First-principles data

[r²SCAN with HSE06 band edges] B-type Dy2O3, Mg(Dy) center, most favourable growth environment for this defect, position 4i, (x, y, z) = (0.47, 0, 0.19): formation energy at the VBM for charge state +1 = 1.74 eV, formation energy at the VBM for charge state 0 = 1.76 eV, formation energy at the VBM for charge state -1 = 2.72 eV
[r²SCAN+rVV10] orthorhombic BaGdCuSe3 (Cmcm, No. 63), for T = 300 K: frequency at 50% cumulative lattice thermal conductivity for 100 nm grains = 47 cm⁻¹, frequency at 90% cumulative lattice thermal conductivity for 100 nm grains = 114 cm⁻¹
[DFT-r2SCAN] tetragonal MoMnPt6 (P4/mmm, No. 123): unscreened intraband plasma energy = 3.74 eV, lowest principal unscreened plasma frequency = 2.79 eV, plasmonic quality factor −ε1/ε2 at 633 nm = 0.05, total solar absorptance of an opaque surface = 34 %, visible light transmission (VLT) through a 10 nm film = 11 %, hyperbolic bandwidth = 0.00 eV
[DFT-r2SCAN] Ca4Cr7Al51 (P-3m1): mean Ca Bader volume = 14.0 Å3, mean Cr Bader volume = 22.5 Å3, mean Al Bader volume = 16.0 Å3
[DFT-r2SCAN] tetragonal Ni2Pt9Ag (P4/mmm, No. 123): largest spin magnetic moment in an atom-centered sphere = 1.08 Bohr magnetons
[DFT-r2SCAN] orthorhombic InSiP3 (Pnma, No. 62): first moment of the normalized indium partial phonon density of states = 101 cm⁻¹, first moment of the normalized silicon partial phonon density of states = 346 cm⁻¹, first moment of the normalized phosphorus partial phonon density of states = 295 cm⁻¹
[DFT-HSE06] rhombohedral Sr3TeO6 (R-3, No. 148): calculated band-gap energy = 5.15 eV
[r²SCAN+rVV10 shifted to the HSE06 gap] monoclinic C12H11NO3S2 (P2_1, No. 4): n∞ = 1.78, high-frequency relative permittivity = 3.18, n(589 nm) = 1.84, birefringence Δn at long wavelengths = 0.255, refractive-index anisotropy at 589 nm = 0.304, V-number = 18
[DFT-r2SCAN] rhombohedral InZrSe3 (R-3, No. 148): formation energy per atom = -1.12 eV/atom
[r²SCAN+rVV10] tetragonal YSi2(001) on top of Si3Ge(110) [diamond structure (100)]: smallest cross-interface atomic separation = 2.43 angstrom, interface dipole Δ = -0.190 eV
[DFT-PBEsol] Li2ZnSnSe2Te2 (C2) (remark: doubtful): ⟨ε∞⟩ = 7.851, isotropically averaged refractive index n(λ → ∞) = 2.802
[DFT-r2SCAN] tetragonal YCo4B4 (P4_2/n, No. 86) (remark: metallic, and in good metals electrons carry most of the heat): B/G ratio = 1.81, longitudinal speed of sound = 7.57 km/s, sound velocity vT (shear mode) = 4.27 km/s, average sound velocity = 4.75 km/s, TD = 657 K, κL,min = 1.9 W/m-K
[DFT-r2SCAN] monoclinic WMo3 (P2/m, No. 10): critical temperature Tc (Coulomb pseudopotential μ* = 0.10) = 0.65 K, critical temperature Tc (Coulomb pseudopotential μ* = 0.16) = 0.00 K
[r²SCAN+rVV10] monoclinic La6Si2BiTe3 (C2/m, No. 12): visible light transmission (VLT) through a 10 nm film = 44 %, hyperbolic bandwidth = 0.00 eV, interband ε2 averaged over 800–2500 nm = 5.2
[RPA@r²SCAN] tetragonal Rh2NiPtGe2 (P-4m2, No. 115): E_mix (ref. RhPtGe and RhNiGe, both F-43m) = 16.05 meV atom⁻¹
[DFT-r2SCAN] Ba2Al3Si (Pmm2): incompressibility = 44 GPa
[r²SCAN + spin-orbit coupling] orthorhombic Cd3Zn2TeSe4 (Imm2, No. 44), positive charge carriers (holes) (remark: The undoped crystal's own electrons and holes change the coefficient by 10 μV/K or more up to 10¹⁸ per cm³ at 900 K, and the second set's often at heavier doping and lower temperature too. Those values hang on the gap, and on giving electrons and holes the same relaxation time. r2SCAN usually makes a gap too narrow. HSE06 gives these bands a gap of 1.21 eV): highest power factor normalised by the relaxation time at 300 K = 8.1 ×10¹⁰ W/(m K² s), highest power factor normalised by the relaxation time at 600 K = 15 ×10¹⁰ W/(m K² s), highest power factor normalised by the relaxation time at 900 K = 20 ×10¹⁰ W/(m K² s)
[DFT-r2SCAN] hexagonal Ti3SiC2 (P6_3/mmc, No. 194), V(Si)^{0} center, Si-rich limit: E_f (unrelaxed) = 2.21 eV, ΔM_net = 0.0 Bohr magnetons
[r²SCAN+rVV10] CaMn2Bi2 (P21/m): mass per unit volume = 7.26 g cm⁻³, energy above the lowest-energy combination of other phases = 28 meV atom⁻¹, cohesive energy per atom = 3.23 eV/atom
[r²SCAN with HSE06 band edges] tetragonal Nd10S19 (P4_2/n, No. 86), Cl(S) center, 2a position with (x, y, z) = (0.25, 0.25, 0.25) (remark: 4f levels left out): (+1/0) thermodynamic transition level above the valence band edge = 1.17 eV, donor ionization energy (+1/0) = 0.02 eV
[DFT-r2SCAN] hexagonal SrNiCuSi (P-6m2, No. 187): average partial charge on strontium by Bader partitioning = 1.35 e, average partial charge on nickel by Bader partitioning = -0.61 e, average partial charge on copper by Bader partitioning = -0.43 e, average partial charge on silicon by Bader partitioning = -0.31 e
[DFT-r2SCAN] hexagonal Sc2CrFe3 (P6_3/mmc, No. 194): shortest Fe–Fe distance = 2.43 angstrom, nearest-neighbour Cr–Fe distance = 2.55 angstrom, nearest-neighbour Sc–Fe distance = 2.94 angstrom
[DFT-PBEsol] rhombohedral In2Ga5P3As4 (R3m, No. 160): average volume per atom = 23.1 Å3/atom
[DFT-r2SCAN] Pr2(C2O4)(HPO3)2·4H2O (P-1): hole eff. mass (5° from c) = 7.0 m0
[HSE06 + spin-orbit coupling] monoclinic Pb2Te3 (C2/c, No. 15), positive charge carriers (holes): highest power factor normalised by the relaxation time at 300 K = 16 ×10¹⁰ W/(m K² s), highest power factor normalised by the relaxation time at 600 K = 38 ×10¹⁰ W/(m K² s), highest power factor normalised by the relaxation time at 900 K = 55 ×10¹⁰ W/(m K² s)
[r²SCAN+rVV10] orthorhombic Ba2GaBi3 (Pmm2, No. 25): real permittivity ε′ at 633 nm = 5.1, imaginary permittivity ε″ at 633 nm = 15
[DFT-r2SCAN] Sc2O3, O vacancy migration, bixbyite, +2 charge state (remark: not checked against measurements): migration barrier for the third-shortest hop (2.84 Å) = 0.63 eV
[r²SCAN with HSE06 band edges] orthorhombic CuScHfSe4 (Imma, No. 74), N(Se) center, Wyckoff site 8h, x = 0, y = 0.01, z = 0.25, growth conditions giving the lowest defect formation energy: formation energy at the VBM for charge state 0 = 1.46 eV, formation energy at the VBM for charge state -1 = 1.47 eV
[r²SCAN+rVV10 shifted to the HSE06 gap] triclinic USeCl (P-1, No. 2): calculated optical absorption onset relative to Eg = 0.08 eV, direct-transition absorption onset at α = 10 × 10⁴ cm⁻¹ = 1.89 eV, direct optical absorption coefficient α at λ = 589 nm = 23 per μm, photovoltaic efficiency limit of a 0.5 μm film from direct optical transitions = 26.6 %
[r²SCAN+rVV10] triclinic TlZnI3 (P1, No. 1): energy above hull (E_hull) = 27 meV atom⁻¹, cohesive energy per atom = 2.35 eV/atom, mass per unit volume = 5.49 g cm⁻³, formation energy with SOC = -0.627 eV/atom
[DFT-r2SCAN] tetragonal Hf5Mn4Ga (P4/mmm, No. 123): net magnetization = 0.82 μB/atom
[PET-OMat-S (machine-learned potential)] tetragonal Ba4CuZn (110) surface (P4/mmm, No. 123), d_slab = 11.3 Å: surface energy γ = 0.26 J m-2